formula; symmetry; method; L* value; color coordinate a*; CIELAB b*; C*
Ir2In2Ga; Immm; DFT (r2SCAN); 70; 6; 7; 9
MnRuSi2; P4/mmm; DFT (r2SCAN); 70; -1; -10; 10